## KAgTe [P4/nmm]
PBEsol results
lowest Γ-point phonon frequency excluding acoustic modes (imaginary reported as negative): 16.50 1/cm

## intermetallic HfIr2In [I4/mmm]
LDA results
density of states within about 0.2 eV of the Fermi energy: 0.228 states/eV per atom
mean Fermi speed: 8.809 10⁵ m/s

## intermetallic Cu3Al [P3m1], (11-20) facet, 4.0 Å film
PBEsol results
work function Φ: 4.61 eV

## RbScO2 [R-3m]
r2SCAN results
computed lowest direct bandgap: 4.21 eV

## ordered Mg0.75Cd0.25Po [P-43m]
r²SCAN+rVV10 results
NN Mg–Po separation: 2.87 Å
NN Cd–Po separation: 2.91 Å

## RbCdAsF6 [P312]
r2SCAN results
r2SCAN band gap without spin-orbit coupling: 4.61 eV

## bismuth rhodium telluride (BiRh2Te3) [P-3m1]
r²SCAN+rVV10 results
atomic volume: 24.5 Å^3/atom

## Ta2WMoP4 [P-6m2]
SevenNet-l3i5 (machine-learned potential) results
lowest Γ-point phonon frequency excluding acoustic modes (imaginary reported as negative): 87.09 1/cm